Simulation summary

θ-Al2O3 in C2/m, +3.38% shear strain between [100] and [010] | PET-OMAD-S (machine-learned potential) | energy relative to the unstrained cell: 4.086 meV/atom | shear stress: 4.176 GPa
Hf5 Te4 in I4/m, at 600 K | r2SCAN | cubic forces at classical thermal displacements percent of harmonic: 22 | four phonon percent of heat carrying phonons scattering: 6 | tunnelling percent of conductivity: 7
RuAuZn2 in P4/mmm | r2SCAN (remark: without LO-TO splitting) | highest zone-center phonon frequency: 227 cm⁻¹
Li2 Mg1 Mn3 O8 in P4332 | r2SCAN+U | volume: 9.8 Å³ per atom
ordered Ge0.25Si0.75O2 in P3221 | r2SCAN | electron Frohlich coupling: 1.81 | electron polaron binding: 169 meV | electron polaron mass: 0.78 m_e | mean longitudinal polar phonon: 91 meV
CaPdPtIn2 in P4/nmm | r2SCAN | plasma frequency: 4.23 eV | rms Fermi velocity: 5.75 ×10⁵ m/s | resistivity times mean free path: 17.3 ×10⁻¹⁶ Ω m² | lowest plasma frequency: 3.70 eV | highest plasma frequency: 4.47 eV | resistivity times mean free path along best axis: 15.0 ×10⁻¹⁶ Ω m²
LiTlZnCl4 in P21/m | r2SCAN+rVV10 | field gradient Vzz (Li): 0.025 ×10²¹ V/m² | field gradient's asymmetry (Li): 0.36 | quadrupole coupling size (Li): 0.025 MHz | highest NQR line (Li): 0.013 MHz | field gradient Vzz (Tl): -3.28 ×10²¹ V/m² | field gradient's asymmetry (Tl): 0.69
Al5As2PSe3 in Pmm2, at 300 K | r2SCAN | median speed (heat carriers along the best direction): 2.0 km/s | median lifetime (heat carriers along the best direction): 27 ps
Ba1 I8 Pb3 in R-3m | r2SCAN+rVV10 | formation energy: -1.03 eV per atom
O7 Sb1 Y3 in Cmcm, V_Y migration, ion charge: 3, path: the easiest | r2SCAN on a learned potential's paths | migration barrier: 2.64 eV
ordered Hg0.25Zn0.75Se in Pmn21 | r2SCAN+rVV10 | electrons per atom (filled shells, Hg 5d): 10 | band centre from the valence band top (filled shells, Hg 5d): -6.52 eV | electrons per atom (filled shells, Zn 3d): 10 | band centre from the valence band top (filled shells, Zn 3d): -6.55 eV | electrons per atom (filled shells, Se 4p): 5.1 | band centre from the valence band top (filled shells, Se 4p): -2.58 eV
copper selenite (CuSeO3) in P21/m | r2SCAN+U+rVV10 | energy above hull: 40 meV/atom | density: 4.62 g/cm³